CHGNet 0.3.0 (machine-learned potential) predicts that Cr2Fe5Pd3 (space group P2/m) (+3.38% shear strain between [001] and [010]) has an energy relative to the unstrained cell of 0.907 meV/atom and a shear stress of 0.666 GPa.